Simulation summary

[self-consistent phonons (a learned potential corrected by r2SCAN, on DFT's structure as the potential relaxed it when warm)] Cu2In2SiS6 [Cc]: vibrational free energy at 300 K by SCPH in a potential corrected to r2SCAN = -12.1 meV per atom, volume at 300 K by SCPH in a potential corrected to r2SCAN = 21.03 Å³ per atom, anharmonicity σ at 300 K by SCPH in a potential corrected to r2SCAN = 0.28, anharmonicity σ, without zero-point motion, at 300 K by SCPH in a potential corrected to r2SCAN = 0.29